FeNi4 (I4/m) by DFT (PBEsol) => unit-cell volume (Z = 2) 105.5 Å³
YH2Cl (P6/mmm) by PET-OMAD-S (machine-learned potential) => unit-cell volume (4 atoms) 65.14 Å³